Compound & Symmetry & Case & Functional & Remark & Result & measured \\
\hline
orthorhombic Ba$_{6}$RhPt$_{2}$ & Pnnm & - & DFT (r2SCAN) & - & E above hull 15 meV atom⁻¹; cohesive energy 3.77 eV per atom; D(E$_{F}$) 0.60 per eV per atom; unrenormalized Sommerfeld coefficient γ$_{0}$ 12.69 mJ/(mol K²); mass density 5.62 g/cm³; formation energy with SOC -0.506 eV per atom & - \\
tetragonal PdCo$_{8}$ & I4/mmm & +3% biaxial strain in the (001) plane & PBEsol+DMFT & - & Sommerfeld coefficient 210.69 mJ/(mol K²) & - \\
orthorhombic ordered VS$_{0.5}$Se$_{1.5}$ & Pmn2$_{1}$ & - & PBEsol+DMFT & - & Sommerfeld coefficient 15.102 mJ/(mol K²) & - \\
tetragonal Pd$_{6}$CuAl$_{2}$ & P4$_{2}$/mnm & - & DFT (r2SCAN) & - & E above hull 16 meV atom⁻¹; cohesive energy 4.56 eV per atom; D(E$_{F}$) 0.38 per eV per atom; unrenormalized Sommerfeld coefficient γ$_{0}$ 8.10 mJ/(mol K²); mass density 9.86 g/cm³ & - \\
a-Ta-Y-Hf-O (cation ratio Ta:Y:Hf = 58:31:11) & - & - & r²SCAN+rVV10 & a learned potential made the glass & phonon contribution to the entropy at 300 K 2.48 k_B per atom; ZPVE 68.5 meV atom⁻¹ & - \\
Sr2Ge & Fm-3m & - & DFT (PBEsol) & - & mean coefficient of linear thermal expansion at T = 300 K 15.64 ppm/K; mean Gruneisen parameter ⟨γ⟩ (300 K) 1.242; Cp (300 K) 74.58 J/(mol K); S at 298.15 K 134.76 J/(mol K); minimum optical phonon frequency ω$_{min}$ at the Γ point (imaginary modes negative) 122.9 1/cm & - \\
orthorhombic WMn$_{2}$GaB$_{4}$ & Pmmm & - & PBEsol+DMFT & - & Sommerfeld coefficient 53.664 mJ/(mol K²) & - \\
tetragonal Ca$_{3}$AuZn$_{2}$ & P4/mmm & - & DFT (r2SCAN) & - & E above hull 60 meV atom⁻¹; cohesive energy 2.52 eV per atom; D(E$_{F}$) 0.64 per eV per atom; unrenormalized Sommerfeld coefficient γ$_{0}$ 9.06 mJ/(mol K²); mass density 5.16 g/cm³; formation energy with SOC -0.426 eV per atom & - \\
monoclinic Pr(SO$_{4}$)Cl & P2$_{1}$/c & - & DFT (r2SCAN) & - & heat capacity C$_{v}$ at 50 K 28.0 J/(mol K); heat capacity C$_{v}$ at 100 K 65.8 J/(mol K); heat capacity C$_{v}$ at 200 K 102.9 J/(mol K); heat capacity C$_{v}$ at 298 K 123.2 J/(mol K); heat capacity C$_{v}$ at 600 K 153.3 J/(mol K); heat capacity C$_{v}$ at 1000 K 165.9 J/(mol K) & - \\
orthorhombic Na$_{2}$PdAuIn$_{4}$ & Amm2 & - & DFT (r2SCAN) & - & E above hull 3 meV atom⁻¹; cohesive energy 2.82 eV per atom; D(E$_{F}$) 0.36 per eV per atom; unrenormalized Sommerfeld coefficient γ$_{0}$ 6.80 mJ/(mol K²); mass density 7.43 g/cm³; formation energy with SOC -0.412 eV per atom & - \\
orthorhombic Au$_{2}$Si & Pna2$_{1}$ & - & DFT (r2SCAN) & - & E above hull 16 meV atom⁻¹; cohesive energy 3.84 eV per atom; D(E$_{F}$) 0.25 per eV per atom; unrenormalized Sommerfeld coefficient γ$_{0}$ 1.77 mJ/(mol K²); mass density 12.7 g/cm³; formation energy with SOC -0.024 eV per atom & - \\
Ba3PbRhO6 & R-3c & - & DFT (r2SCAN) & - & E above hull 3 meV atom⁻¹; cohesive energy 4.99 eV per atom; D(E$_{F}$) 0.32 per eV per atom; unrenormalized Sommerfeld coefficient γ$_{0}$ 8.2 mJ/(mol K²); mass density 7.44 g/cm³; formation energy with SOC -2.114 eV per atom & - \\
trigonal AgAuTa$_{2}$S$_{4}$ & P-3m1 & - & DFT (r2SCAN) & - & E above hull 27 meV atom⁻¹; cohesive energy 5.15 eV per atom; D(E$_{F}$) 0.12 per eV per atom; unrenormalized Sommerfeld coefficient γ$_{0}$ 2.16 mJ/(mol K²); mass density 8.81 g/cm³; formation energy with SOC -0.889 eV per atom & - \\
rhombohedral Nb$_{2}$CO$_{2}$ & R-3m & - & PBEsol+DMFT & - & Sommerfeld coefficient 2.555 mJ/(mol K²) & - \\
a-Si-Al-Ca-O (cation ratio Si:Al:Ca = 63:32:5) & - & - & r²SCAN+rVV10 & a learned potential made the glass & phonon contribution to the entropy at 300 K 1.76 k_B per atom; ZPVE 99.0 meV atom⁻¹ & - \\
L12-ordered CoPd$_{3}$ & - & - & DFT (r2SCAN) & - & E above hull 30 meV atom⁻¹; cohesive energy 4.25 eV per atom; D(E$_{F}$) 0.84 per eV per atom; unrenormalized Sommerfeld coefficient γ$_{0}$ 7.96 mJ/(mol K²); mass density 11.03 g/cm³ & - \\
spinel Cu$_{2}$GeO$_{4}$ & I4$_{1}$/amd & - & r²SCAN, quasi-harmonic to first order, at constant pressure, with the electrons' part, if any & - & r2SCAN-calculated heat capacity Cp at 300 K 132.3 J/(mol K) & - \\
cubic MnSi & Pm-3m & - & PET-OMAD-S (machine-learned potential) & - & mean coefficient of linear thermal expansion at T = 300 K 9.482 ppm/K; mean Gruneisen parameter ⟨γ⟩ (300 K) 1.993; Cp (300 K) 43.24 J/(mol K); S at 298.15 K 41.32 J/(mol K) & MnSi (P213): heat capacity 10.99 cal/(mol K) (293 K), standard entropy 11.096 cal/(mol K) (298 K) \\
hcp Ni & P63/mmc & - & DFT (r2SCAN) & - & vibrational contribution to the entropy at 50 K 1.3 J/(mol K); vibrational contribution to the entropy at 100 K 7.4 J/(mol K); vibrational contribution to the entropy at 200 K 19.8 J/(mol K); vibrational contribution to the entropy at 298 K 28.6 J/(mol K); vibrational contribution to the entropy at 600 K 45.4 J/(mol K); vibrational contribution to the entropy at 1000 K 58.0 J/(mol K) & Ni (Fm-3m): standard entropy 29.87 J/(mol K) (298.15 K) \\
orthorhombic ScTi$_{2}$As & Cmcm & - & PBEsol+DMFT & - & Sommerfeld coefficient 18.756 mJ/(mol K²) & - \\
cubic RuNiZnGa & F-43m & - & PBEsol+DMFT & - & Sommerfeld coefficient 4.616 mJ/(mol K²) & - \\
Ca2ReRh3 & R-3m & - & PBEsol+DMFT & - & Sommerfeld coefficient 8.208 mJ/(mol K²) & - \\
tetragonal SrAu$_{2}$Ga$_{2}$ & I4/mmm & - & DFT (r2SCAN) & - & E above hull 31 meV atom⁻¹; cohesive energy 3.47 eV per atom; D(E$_{F}$) 0.47 per eV per atom; unrenormalized Sommerfeld coefficient γ$_{0}$ 5.50 mJ/(mol K²); mass density 9.57 g/cm³; formation energy with SOC -0.619 eV per atom & - \\
cubic SbRh$_{3}$ & Pm-3m & - & PBEsol+DMFT & - & Sommerfeld coefficient 4.484 mJ/(mol K²) & - \\
TiAlB4 & Immm & - & DFT (r2SCAN) & - & E above hull 56 meV atom⁻¹; cohesive energy 6.04 eV per atom; D(E$_{F}$) 0.20 per eV per atom; unrenormalized Sommerfeld coefficient γ$_{0}$ 2.82 mJ/(mol K²); mass density 3.85 g/cm³ & - \\
orthorhombic CrNi$_{2}$B$_{4}$ & Immm & - & DFT (r2SCAN) & - & E above hull 11 meV atom⁻¹; cohesive energy 5.66 eV per atom; D(E$_{F}$) 0.33 per eV per atom; unrenormalized Sommerfeld coefficient γ$_{0}$ 5.39 mJ/(mol K²); mass density 6.43 g/cm³ & - \\
cubic TiAuGa & F-43m & - & PET-OMAD-S (machine-learned potential) & - & minimum optical phonon frequency ω$_{min}$ at the Γ point (imaginary modes negative) 185.9 1/cm; mean coefficient of linear thermal expansion at T = 300 K 8.485 ppm/K; mean Gruneisen parameter ⟨γ⟩ (300 K) 1.491; Cp (300 K) 71.01 J/(mol K); S at 298.15 K 98.52 J/(mol K) & - \\
tetragonal CoCu$_{5}$ & P4/mmm & - & PBEsol+DMFT & - & Sommerfeld coefficient 35.574 mJ/(mol K²) & - \\
hexagonal SrNi$_{3}$Au$_{2}$ & P6/mmm & - & DFT (r2SCAN) & - & E above hull 209 meV atom⁻¹; cohesive energy 3.95 eV per atom; D(E$_{F}$) 0.71 per eV per atom; unrenormalized Sommerfeld coefficient γ$_{0}$ 10.02 mJ/(mol K²); mass density 10.67 g/cm³; formation energy with SOC -0.203 eV per atom & - \\
cubic Sc$_{7}$Hf & Fm-3m & - & DFT (r2SCAN) & - & E above hull 113 meV atom⁻¹; cohesive energy 4.21 eV per atom; D(E$_{F}$) 1.54 per eV per atom; unrenormalized Sommerfeld coefficient γ$_{0}$ 29.04 mJ/(mol K²); mass density 4.17 g/cm³; formation energy with SOC 0.110 eV per atom & - \\
Mg4In5Bi & Pmmm & - & DFT (r2SCAN) & - & E above hull 99 meV atom⁻¹; cohesive energy 2.17 eV per atom; D(E$_{F}$) 0.40 per eV per atom; unrenormalized Sommerfeld coefficient γ$_{0}$ 9.4 mJ/(mol K²); mass density 6.01 g/cm³; formation energy with SOC -0.063 eV per atom & - \\
Y6Zn5Ga & Cmmm & - & DFT (r2SCAN) & - & E above hull 11 meV atom⁻¹; cohesive energy 3.35 eV per atom; D(E$_{F}$) 0.86 per eV per atom; unrenormalized Sommerfeld coefficient γ$_{0}$ 24.2 mJ/(mol K²); mass density 5.68 g/cm³ & - \\